DFT results

Q: What does SevenNet-l3i5 (machine-learned potential) give for AlSbO$_{4}$ (No. 13)?
A: The unit cell volume (12 atoms) is 123.5 Å³.

Task: estimate the r²SCAN+rVV10 result for Y$_{6}$CoTe$_{5}$ (No. 12).
Answer: unit cell volume (Z = 2) 687.4 Å³

Task: estimate the r²SCAN result for In$_{2}$AlAs$_{3}$ (No. 156).
Answer: unit cell volume 159.1 Å³ and number of formula units Z 1

Task: estimate the MACE-MPA-0 (machine-learned potential) result for ZnTe (P63mc).
Answer: unit cell volume (Z = 8) 478.0 Å³

Q: What does r²SCAN give for Cd$_{2}$V$_{2}$O$_{7}$ (No. 12)?
A: The unit cell volume is 309.3 Å³ and the number of atoms in the cell is 22.

Task: estimate the HSE result for SrLiAs (P-6m2).
Answer: unit cell volume 72.26 Å³, number of formula units Z 1 and volume per atom 24.09 Å³

Q: What does r²SCAN+SOC give for LaYTl$_{2}$S$_{4}$ (No. 10)?
A: The unit cell volume (8 atoms) is 222.0 Å³.

Task: estimate the r²SCAN result for HgZnTe$_{2}$ (No. 156).
Answer: unit cell volume 127.0 Å³ and number of formula units Z 1

Q: What does r²SCAN+rVV10 give for sodium tin bromide (NaSnBr₃) (R3c, rhombohedral)?
A: The unit cell volume (hexagonal axes, Z = 6) is 972.6 Å³ and the volume per atom is 32.42 Å³.

Task: estimate the PET-OMAD-S (machine-learned potential) result for CuPt-ordered AlGaAs$_{2}$.
Answer: unit cell volume (hexagonal axes) 274.0 Å³, number of formula units Z 3 and volume per atom 22.83 Å³

Q: What does GGA-PBE give for Ca$_{2}$AgPb (No. 38)?
A: The unit cell volume (8 atoms) is 235.4 Å³ and the volume per atom is 29.43 Å³.

Q: What does r²SCAN give for Hf$_{4}$GaC$_{3}$ (No. 194)?
A: The unit cell volume is 229.9 Å³ and the number of atoms in the cell is 16.

Task: estimate the PET-OMat-S (machine-learned potential) result for Co2PdSi6 (P-3m1).
Answer: unit cell volume 124.7 Å³ and number of atoms in the cell 9

Q: What does GGA-PBE give for CsPt2Ga (I-42d)?
A: The unit cell volume (16 atoms) is 464.3 Å³.

Q: What does r²SCAN give for Zr$_{6}$In$_{2}$N (No. 225)?
A: The unit cell volume (36 atoms) is 730.4 Å³ and the volume per atom is 20.29 Å³.

Task: estimate the GGA-PBEsol result for Mg$_{2}$NiPd (No. 225).
Answer: unit cell volume 234.5 Å³ and number of formula units Z 4

Q: What does PET-MAD-S 1.6 (machine-learned potential) give for Fr2AsOCl3F2 (Cm)?
A: The unit cell volume (18 atoms) is 469.9 Å³.

Q: What does r²SCAN give for YPt$_{2}$B$_{2}$C (No. 139)?
A: The unit cell volume is 154.1 Å³, the number of formula units Z is 2 and the volume per atom is 12.85 Å³.

Q: What does GGA-PBEsol give for NaCrO$_{2}$ (No. 12)?
A: The unit cell volume is 79.96 Å³, the number of formula units Z is 2 and the volume per atom is 9.995 Å³.

Task: estimate the GGA-PBE result for L12 HfRh$_{3}$.
Answer: unit cell volume (4 atoms) 61.44 Å³

Q: What does r²SCANh give for CsLi$_{2}$As (No. 166)?
A: The unit cell volume (hexagonal axes, Z = 3) is 329.0 Å³.

Task: estimate the vdW-DF2 result for Mg$_{3}$CdHf$_{4}$Co$_{6}$ (No. 6).
Answer: unit cell volume 242.5 Å³ and number of formula units Z 1

Q: What does r²SCAN+rVV10 give for Au$_{2}$HgAs$_{2}$ (No. 63)?
A: The unit cell volume (Z = 4) is 481.4 Å³.

Task: estimate the GGA-PBEsol result for Ca$_{2}$YCP (No. 123).
Answer: unit cell volume 107.9 Å³ and number of formula units Z 1